Simulation summary

Crystal	Space group	Case	Method	Remark	Surface formation energy [J/m^2]
(001)-oriented Ba₂LaMoO₆ surface	C2/m	a half layer of La termination above O	r2SCAN+U	The ionisation energy lies outside the usual range, so it may be wrong	1.06
TaGeSi	I4mm	(105) surface	DFT-r2SCAN	-	1.84
(112̄)-oriented CaNbO₄ surface	P2₁/c	-	DFT-r2SCAN	-	0.86
(221)-oriented MnPtZn₂ surface	Fm3̄m	-	DFT-r2SCAN	-	1.46
(111)-oriented Ge₂Sb₂S₇ surface	Fdd2	-	DFT-r2SCAN	-	0.14
(112̄2)-oriented Zr₂O surface	P312	-	DFT-r2SCAN	-	1.69
(101̄4)-oriented YMg₂Au₃ surface	P3̄m1	-	DFT-r2SCAN	-	0.96
(100)-oriented Ca₆Zn₅Sn surface	Immm	7.7 Å thick	DFT (LDA)	-	1.01
(101̄0)-oriented Y₆FeSb₂ surface	P6̄2m	Y termination above Sb and Y	r2SCAN+rVV10	-	1.04
(211)-oriented FeCo₇ surface	Fm3̄m	-	DFT-r2SCAN	-	2.71
(010)-oriented Ba₂SnTe₃ surface	C2/c	-	r2SCAN+rVV10	-	0.38
Fr3KPt2BiSb3	P21/m	(102) surface	r2SCAN+rVV10	-	0.29
(110)-oriented La₄ThSbTe₄ surface	I4/m	-	r2SCAN+rVV10	-	0.79
(110)-oriented alpha-Mg₃As₂ surface	-	-	r2SCAN+rVV10	-	0.85
(110)-oriented BaAgTiNbO₆ surface	F4̄3m	-	DFT-r2SCAN	-	1.08
(101̄0)-oriented Ba₃MgTe₂S₃ surface	P6₃/m	-	DFT-r2SCAN	-	0.27